DFT results

At the r²SCAN+U level, cubic perovskite KMnCl3 shows an elastic constant (C11) of 66.0 GPa, an elastic constant (C12) of 21.3 GPa and an elastic constant (C44) of 16.5 GPa.
According to r²SCAN+U, MoO(PO4) (space group #62) has an elastic constant (C11) of 116 GPa, an elastic constant (C12) of 47.1 GPa, an elastic constant (C13) of 33.1 GPa, an elastic constant (C22) of 297 GPa, an elastic constant (C23) of 24.5 GPa and an elastic constant (C33) of 56.7 GPa.
At the r²SCAN+U level, Ni2As2O7 (space group #1) shows an elastic constant (C45) of 3.2 GPa, an elastic constant (C46) of 4.5 GPa and an elastic constant (C56) of 9.9 GPa.
At the r2SCAN level, RhIr3Si4 (space group #6) shows an elastic constant (C44) of 134 GPa, an elastic constant (C55) of 121 GPa, an elastic constant (C66) of 103 GPa, an elastic constant (C15) of 0.7 GPa, an elastic constant (C25) of -0.3 GPa and an elastic constant (C35) of 0.5 GPa.
At the r2SCAN level, SrIrAs (space group #198) shows an elastic constant (C11) of 113 GPa, an elastic constant (C12) of 81.9 GPa and an elastic constant (C44) of 35.1 GPa.
According to r2SCAN, Cu2MgIn2S5 (space group Cm) has an elastic constant (C11) of 114 GPa, an elastic constant (C12) of 38.6 GPa, an elastic constant (C13) of 55.4 GPa, an elastic constant (C22) of 117 GPa, an elastic constant (C23) of 57.0 GPa and an elastic constant (C33) of 93.8 GPa.
At the r2SCAN level, Ba6CuAu (space group #163) shows an elastic constant (C11) of 22.2 GPa, an elastic constant (C12) of 7.2 GPa, an elastic constant (C13) of 7.4 GPa, an elastic constant (C33) of 23.8 GPa, an elastic constant (C44) of 7.7 GPa and an elastic constant (C15) of -0.4 GPa.
At the r²SCAN+rVV10 level, Sn3Se4 (space group R-3m) shows an elastic constant (C11) of 73.4 GPa, an elastic constant (C12) of 23.9 GPa, an elastic constant (C13) of 28.4 GPa, an elastic constant (C33) of 46.4 GPa, an elastic constant (C44) of 8.4 GPa and an elastic constant (C14) of 0.1 GPa.